Computed values

formula  space group  functional  result
Ta2Nb4AsP5  Imm2  PET-MAD-S 1.6+D3(BJ) (machine-learned potential)  unit cell volume 381.1 Å³; number of formula units Z 2
C<sub>12</sub>H<sub>12</sub>AgCuN<sub>3</sub>O<sub>7</sub>  P-1  r2SCAN+rVV10  unit cell volume (72 atoms) 732.2 Å³
NiAs-type TiTe  -  PBE  unit cell volume 85.48 Å³; number of formula units Z 2
Al<sub>3</sub>Ga<sub>2</sub>P<sub>4</sub>As  R3m  r²SCAN  unit cell volume (hexagonal axes) 627.0 Å³; number of formula units Z 3; volume per atom 20.90 Å³
Hf<sub>3</sub>BN<sub>2</sub>  Immm  PBEsol  cell volume V 145.3 Å³; number of formula units Z 2
AlGeSe  R-3m  r2SCAN+rVV10  unit-cell volume (hexagonal axes, Z = 6) 436.0 Å³
AgMn<sub>2</sub>Te<sub>4</sub>  Fd-3m  PBEsol  unit cell volume 1428 Å³; number of atoms in the cell 56
GaBiO2  C2/m  r²SCAN  volume of the unit cell 116.0 Å³; number of atoms in the cell 8
Ti<sub>4</sub>Sr<sub>3</sub>BaO<sub>12</sub>  P4/mmm  rigid-ion Morse (force field)  unit cell volume 245.2 Å³; number of formula units Z 1
Ag2TeBr6  R-3  LDA  volume of the conventional unit cell (hexagonal axes) 694.8 Å³; number of formula units Z 3; volume per atom 25.73 Å³
Cu₂CdTiSTe₃  Cm  r²SCAN  unit cell volume 422.9 Å³; number of atoms in the cell 16
Fe2Se3  R-3c  PBEsol  unit cell volume (hexagonal axes, Z = 6) 465.8 Å³; volume per atom 15.53 Å³
Mn2Mo  P63/mmc  PBEsol  unit cell volume 143.5 Å³; number of formula units Z 4
C<sub>7</sub>H<sub>6</sub>CoN<sub>4</sub>  C2/c  r2SCAN+rVV10  volume of the unit cell 829.4 Å³; number of formula units Z 4
SbTeBr  P3m1  r2SCAN+rVV10  unit-cell volume 99.42 Å³; number of formula units Z 1
AuCu  Pmma  MACE-MPA-0 (machine-learned potential)  cell volume V (Z = 2) 60.56 Å³; volume per atom 15.14 Å³
CrSr<sub>3</sub>N<sub>4</sub>  Pmn2<sub>1</sub>  r²SCAN  cell volume 290.4 Å³; number of atoms in the cell 16
Ta<sub>3</sub>Nb  P4/mmm  PBEsol  unit cell volume 70.50 Å³; number of formula units Z 1; volume per atom 17.63 Å³
PdCo  R-3m  PBE  volume of the unit cell (hexagonal axes) 80.17 Å³; number of atoms in the cell 6
MgTe  F-43m  r2SCAN+rVV10  cell volume (Z = 4) 267.1 Å³; volume per atom 33.39 Å³
InGa3As4  Amm2  GFN1-xTB (tight binding)  volume of the unit cell 389.4 Å³; number of formula units Z 2
NbTaSb<sub>2</sub>  Pmm2  PET-MAD-S 1.6 (machine-learned potential)  volume of the unit cell 171.0 Å³; number of formula units Z 2; volume per atom 21.38 Å³
MoCrN<sub>2</sub>  Pmm2  MACE-MPA-0 (machine-learned potential)  volume of the unit cell (Z = 1) 36.39 Å³
KTbTeSe  R3m  r2SCAN+rVV10  cell volume V (hexagonal axes) 380.4 Å³; number of atoms in the cell 12